Computed values

orthorhombic Ga1 S3 Y1 [Cmc2_1] | r2SCAN+rVV10 | unit-cell volume 481.8 Å³ | number of atoms in the cell 20 | volume per atom 24.09 Å³
KSr3PaO6 [R-3c] | r²SCAN | unit-cell volume (hexagonal axes) 1117 Å³ | number of atoms in the cell 66 | volume per atom 16.93 Å³
tetragonal Al2 Bi1 La1 O6 [I-42m] | r²SCAN | unit-cell volume (Z = 2) 216.0 Å³ | volume per atom 10.80 Å³
tetragonal Ge1 Na2 S4 Sr1 [I-42m] | r²SCAN | unit-cell volume (Z = 2) 384.0 Å³